Calculated properties

Within HSE, a (010)-oriented surface of barium molybdenum oxide BaMoO₄ (C2/m, #12) (top layer 2 O (out of MoO₂), then Mo (out of MoO₂) and Ba, from the bulk band edges) is found to have a surface electron affinity of 3.2 eV.